HfPdSi in #12 was studied in PET-OMAD-S (machine-learned potential), where its cell volume equals 190.6 Å³, its number of formula units Z equals 4 and its volume per atom equals 15.89 Å³.

YLuO3 in R32 was studied in MACE-MPA-0 (machine-learned potential), where its cell volume (hexagonal axes) equals 427.4 Å³ and its number of formula units Z equals 6.

TlNiCl3 in #194 was studied in r2SCAN, where its cell volume (10 atoms) equals 238.9 Å³.

Within r²SCAN+rVV10, BiSc2AlTe5 in #156 is found to have a cell volume (Z = 2) of 563.2 Å³ and a volume per atom of 31.29 Å³.

Within rev-vdW-DF2, D022 TaAl3 in I4/mmm is found to have a cell volume of 126.4 Å³ and a number of atoms in the cell of 8.

CsTh2Co2Ni4Si4As2 in #139 was studied in r2SCAN, where its cell volume (30 atoms) equals 546.0 Å³.

Mn2In3Pb2 in #62 was studied in PBE, where its cell volume equals 669.5 Å³ and its number of atoms in the cell equals 28.

Within r2SCAN, HfZrCo2Zn2 in #6 is found to have a cell volume of 89.79 Å³ and a number of formula units Z of 1.

zinc-blende beryllium selenide in #216 was studied in LDA, where its cell volume (Z = 4) equals 132.1 Å³.

Fe5MnSi2 in #115 was studied in r2SCAN (remark: doubtful: it relaxed to a cell whose proportions differ from the given one's by over 8%), where its cell volume (8 atoms) equals 91.93 Å³.

RbHf2Se6 in #71 was studied in r2SCAN, where its cell volume (18 atoms) equals 463.1 Å³.

ordered In2S0.5Se0.5Te2 in #8 was studied in rVV10, where its cell volume (20 atoms) equals 604.9 Å³.

niobia (Nb2O5) in #12 was studied in PBEsol, where its cell volume (Z = 2) equals 247.5 Å³.

orthorhombic ZnGeN2 in Pna21 was studied in r2SCAN, where its cell volume equals 181.5 Å³ and its number of formula units Z equals 4.

magnesium thioaluminate (MgAl2S4) in #121 was studied in PET-OMat-S+D3(BJ) (machine-learned potential), where its cell volume equals 295.3 Å³ and its number of formula units Z equals 2.

CaCu5-type GdCo5 was studied in PBEsol (remark: not the ground state), where its cell volume (6 atoms) equals 79.16 Å³ and its volume per atom equals 13.19 Å³.

MgZnVO4 in #91 was studied in r²SCAN+U, where its cell volume equals 291.8 Å³ and its number of atoms in the cell equals 28.

Within PBEsol, CdHg3ZnTe5 in Imm2 is found to have a cell volume of 661.3 Å³, a number of formula units Z of 2 and a volume per atom of 33.07 Å³.

Within r2SCAN, RaCaSe2 in #166 is found to have a cell volume (hexagonal axes, 12 atoms) of 392.0 Å³.

NbNi2Al3 in #123 was studied in r2SCAN, where its cell volume equals 79.98 Å³ and its number of formula units Z equals 1.

Within GFN1-xTB (tight binding), aluminium phosphide (AlP) in #194 is found to have a cell volume (4 atoms) of 83.97 Å³.

Within r2SCAN, TlSr2MoReTcO12 in #13 is found to have a cell volume of 1128 Å³ and a number of formula units Z of 4.

zinc-blende tin monocarbide was studied in rev-vdW-DF2, where its cell volume equals 130.2 Å³, its number of formula units Z equals 4 and its volume per atom equals 16.28 Å³.

Within r²SCAN+rVV10, ZnFeSn6O8 in #216 is found to have a cell volume of 961.9 Å³ and a number of atoms in the cell of 64.

niobium(IV) bromide (NbBr4) in #12 was studied in r²SCAN+D3(BJ), where its cell volume equals 577.0 Å³ and its number of atoms in the cell equals 20.

magnesia (MgO) was studied in r²SCAN+D3(BJ), where its cell volume equals 72.76 Å³ and its number of formula units Z equals 4.

Within PBEsol+SOC, delta-AuSn in P63/mmc is found to have a cell volume of 89.36 Å³ and a number of atoms in the cell of 4.

Within GFN1-xTB (tight binding), InAl3As4 in #215 is found to have a cell volume of 180.8 Å³, a number of formula units Z of 1 and a volume per atom of 22.60 Å³.

Hf2AlB6 in #191 was studied in LDA+SOC, where its cell volume (9 atoms) equals 82.33 Å³.

NbIrGa5 in P4/mmm was studied in PBEsol, where its cell volume (Z = 1) equals 113.4 Å³.

Cs2Mg3SnP4 in #72 was studied in r2SCAN, where its cell volume (Z = 4) equals 1136 Å³.

Within PBE+U, Li2NiVF7 in #74 is found to have a cell volume (44 atoms) of 531.1 Å³.